DFT results

| Compound | Space group | Method | Result |
|---|---|---|---|
| BaSrTe2 | R-3m | GGA-PBEsol | unit cell volume (hexagonal axes) 466.3 Å³; number of formula units Z 3 |
| Cu3GaO6 | C2/m | r²SCAN | unit cell volume (20 atoms) 202.0 Å³ |
| Au1 Ti1 Zn2 | Fm-3m | GGA-PBEsol | conventional cell volume (16 atoms) 237.2 Å³ |
| Ca1 O8 Sn3 Sr1 | Cm | GGA-PBEsol | unit cell volume 373.0 Å³; number of formula units Z 2; volume per atom 14.34 Å³ |
| Se4 Te2 V3 | P-6m2 | rev-vdW-DF2 | unit cell volume (Z = 1) 199.6 Å³; volume per atom 22.18 Å³ |
| Ga1 In1 S3 | R3c | GGA-PBEsol | unit cell volume (hexagonal axes) 595.6 Å³; number of atoms in the cell 30 |
| Hf1 Pd1 Zn1 | Cmcm | r²SCAN | unit cell volume 202.6 Å³; number of atoms in the cell 12 |
| Ga7AlSe5S3 | P3m1 | rev-vdW-DF2 | unit cell volume 380.1 Å³; number of formula units Z 1; volume per atom 23.75 Å³ |
| cubic PbTiO₃ | Pm-3m | SevenNet-l3i5+D3(BJ) (machine-learned potential) | volume of the conventional unit cell (Z = 1) 61.38 Å³ |
| O1 S1 Sc2 | R-3m | r²SCAN | unit cell volume (hexagonal axes, Z = 3) 170.5 Å³ |
| Ge1 Te4 Zn2 | I-4 | HSE | unit cell volume (Z = 2) 426.2 Å³ |
| Cu1 La4 Ru3 | Pmm2 | PET-OMat-S (machine-learned potential) | cell volume (Z = 1) 191.8 Å³ |
| CoCu | R-3m | WC | unit cell volume (hexagonal axes) 65.73 Å³; number of formula units Z 3 |
| Cu2 Na1 P2 Sc1 | P-3m1 | r²SCAN | unit cell volume 101.1 Å³; number of atoms in the cell 6; volume per atom 16.85 Å³ |
| Cr1 Mg3 O6 | R3 | MACE-MPA-0 (machine-learned potential) | cell volume (hexagonal axes, Z = 3) 311.6 Å³; volume per atom 10.39 Å³ |
| O2 Te1 | P4₂/mbc | rVV10 | unit-cell volume 398.4 Å³; number of formula units Z 8; volume per atom 16.60 Å³ |